We ran HSE06 (on a learned potential's structures, which DFT didn't relax again where its forces were small, with any size correction from that potential's own relaxations, and in HSE06's lattice) on Al1 Cr1 O3 (R3c) (remark: here with no correction for the supercell's size) and found that its Em(V_O) along the lowest-barrier path (HSE06) is 1.28 eV. We ran a search for hops corrected in HSE06 (with a learned potential, which alone relaxed some or all structures) on Ba2MgMoO6 (Fm-3m) (ion: O, by: vacancy, directions: 1) and found that its Em(V_O) along the lowest-barrier path (HSE06) is 1.30 eV.